According to r²SCAN, Y₃AlS₆ (space group Cmc2₁, no. 36) has a formation energy of -2.13 eV per atom.
At the HSE06 level, Mg on Ti's site in LiNbO3-type MgTiO3 (space group R3c) shows a transition level above valence band (-1/-2) of 1.20 eV and a transition level below conduction band (-1/-2) of 3.91 eV.
At the r²SCAN with HSE06 band edges level, O vacancy in MgSe2O5 (space group Pbcn) (site 8d at 0.19 0.21 0.16, in the growth that favours it most) (remark: further charges may be stable) shows a formation energy with Fermi level at valence band top (charge +2) of -1.54 eV, a formation energy with Fermi level at valence band top (charge +1) of -0.27 eV and a formation energy with Fermi level at valence band top (charge 0) of 1.40 eV.
At the r²SCAN level, BaSrTa2O7 (space group Immm) shows a density of 7.31 g/cm³, an energy above competing phases of -12 meV/atom and a cohesive energy of 6.93 eV/atom.
At the r²SCAN+D3(BJ)-ATM level, a ScHfTaO₆(100) slab (space group P4₂nm, no. 102) (film thickness 9.6 Å) shows a surface ionization energy of 8.10 eV.
At the HSE06 level, YFeGe₂O₇ (space group C2/m, no. 12) shows a sizes of the largest moments within atomic spheres (Fe) of 4.05 μB.
According to r²SCAN, Pt₂Cu₉Au (space group P4/mmm, no. 123) has an interband ε2 (3 eV) of 9.4 and an interband ε2 (5 eV) of 4.9.
According to r²SCAN, PdAgZn₁₄ (space group P4/mmm, no. 123) has a states at the Fermi level of 0.28 per eV per atom.